DFT results

r²SCAN gives ScHfZn4 in F-43m a Vzz at the Sc nucleus of 0.00 ×10²¹ V/m², a Vzz at the Hf nucleus of 0.00 ×10²¹ V/m², a Vzz at the Zn nucleus of 3.41 ×10²¹ V/m², an asymmetry parameter of the electric field gradient at Zn of 0.00, a magnitude of e²qQ/h at the Zn site of 10.1 MHz and a highest pure quadrupole resonance frequency of zinc of 3.02 MHz.